DFT results

formula, symmetry, method, result
InGaSe₂, P3m1, MACE-MPA-0+D3(BJ) (machine-learned potential), unit cell volume 218.7 Å³; number of atoms in the cell 8; volume per atom 27.33 Å³
Nb₂WSe₆, C2/m, rVV10, unit cell volume 406.9 Å³; number of atoms in the cell 18